Computed values

r2SCAN meta-GGA run on RuSn7Zr24O64 (#8) finished: unit cell volume = 2145 Å³, number of atoms in the cell = 192
r2SCAN meta-GGA run on Fe9Ca4O17 (#5) finished: unit cell volume (60 atoms) = 697.2 Å³
PW91 run on PbBa2GeF12 (#12) finished: unit cell volume = 498.3 Å³, number of formula units Z = 2, volume per atom = 15.57 Å³
r2SCAN+rVV10 run on wurtzite AlN (P63mc) finished: unit cell volume = 41.48 Å³, number of atoms in the cell = 4, volume per atom = 10.37 Å³
rVV10 run on SiSe2 (#72) (remark: doubtful: it relaxed to a cell whose proportions differ from the given one's by over 8%) finished: unit cell volume (12 atoms) = 338.1 Å³
GFN1-xTB (tight binding) run on Rh (#194) finished: unit cell volume (4 atoms) = 57.25 Å³, volume per atom = 14.31 Å³
r2SCAN meta-GGA run on Co2LaGe2 (#139) finished: unit cell volume (Z = 2) = 173.4 Å³
EAM (force field) run on AlPtMo5Ti (#25) finished: unit cell volume = 131.2 Å³, number of formula units Z = 1
HSE06 hybrid DFT run on CrNa3F6 (#206) finished: unit cell volume = 1066 Å³, number of atoms in the cell = 80
r2SCAN+rVV10 run on Tl2MgSnSe4 (I-42m) finished: unit cell volume (16 atoms) = 440.3 Å³, volume per atom = 27.52 Å³
DFT (PBEsol) run on Rh2MnY (#123) finished: unit cell volume (4 atoms) = 65.14 Å³
r2SCAN meta-GGA run on Th2SiAs3 (#115) finished: unit cell volume (6 atoms) = 143.8 Å³
r2SCAN meta-GGA run on Al2Ga4N3AsP2 (#146) finished: unit cell volume (hexagonal axes) = 562.2 Å³, number of atoms in the cell = 36, volume per atom = 15.62 Å³
r2SCAN meta-GGA run on Bi2AlGa (#160) finished: unit cell volume (hexagonal axes, 12 atoms) = 386.2 Å³
DFT (PBEsol) run on Ca2PI (#166) finished: unit cell volume (hexagonal axes) = 343.6 Å³, number of formula units Z = 3
HSE06 hybrid DFT run on Si4O7 (P32) finished: unit cell volume (33 atoms) = 425.4 Å³
r2SCAN+rVV10 run on AgPS3 (#12) finished: unit cell volume = 419.6 Å³, number of formula units Z = 4
HSE06 hybrid DFT run on MgZrZn (P4/nmm) finished: unit cell volume = 119.1 Å³, number of atoms in the cell = 6, volume per atom = 19.85 Å³
r2SCAN meta-GGA run on Ga6As4PSb (#1) finished: unit cell volume = 282.3 Å³, number of atoms in the cell = 12, volume per atom = 23.52 Å³
PET-OMat-S (machine-learned potential) run on Ni2Pt (#141) finished: unit cell volume (24 atoms) = 300.6 Å³, volume per atom = 12.53 Å³
r2SCAN meta-GGA run on ZnGeN2 (#115) finished: unit cell volume = 45.08 Å³, number of formula units Z = 1
r2SCAN meta-GGA run on TiHfCSi (#6) finished: unit cell volume = 112.8 Å³, number of formula units Z = 2
HSE06+D3 run on BeZn3Te4 (#215) finished: unit cell volume (Z = 1) = 206.9 Å³
r2SCAN+rVV10 run on Bi4InSe7 (P-3m1) finished: unit cell volume (12 atoms) = 341.0 Å³, volume per atom = 28.42 Å³
r2SCAN meta-GGA run on In3Sr2N2 (#63) finished: unit cell volume = 585.8 Å³, number of atoms in the cell = 28
r2SCAN meta-GGA run on Pd6NbTa (#187) finished: unit cell volume = 122.1 Å³, number of formula units Z = 1
PET-MAD-S 1.6+D3(BJ) (machine-learned potential) run on Sn3N4 (#62) finished: unit cell volume (Z = 4) = 353.4 Å³
r2SCAN+U run on Ag4Co2F9 (C2/c) finished: unit cell volume (Z = 4) = 847.8 Å³
r2SCAN+rVV10 run on PtS2 (#166) finished: unit cell volume (hexagonal axes, 9 atoms) = 178.7 Å³, volume per atom = 19.85 Å³
r2SCAN+SOC run on BAl2PAs2 (#71) finished: unit cell volume (Z = 2) = 190.6 Å³, volume per atom = 15.89 Å³
DFT-LDA run on VInNAs (#160) (remark: doubtful) finished: unit cell volume (hexagonal axes) = 195.2 Å³, number of formula units Z = 3
r2SCAN meta-GGA run on IrSrO3 (#15) finished: unit cell volume = 245.6 Å³, number of atoms in the cell = 20